Calculated properties

According to BEEF-vdW, a Pd-for-Si substitution (Pd_Si) in hexagonal yttrium disilicide (substituted fraction x = 1/16) has a density of states N(E) averaged over approximately EF ± 0.4 eV of 0.424 states/eV per atom.
At the r2SCAN+rVV10 with HSE06 band edges level, interstitial Bi in CaMg2Bi2 (space group P-3m1) (in the growth that favours it most) (remark: further charges may be stable) shows a defect formation energy at mid-gap of 2.78 eV.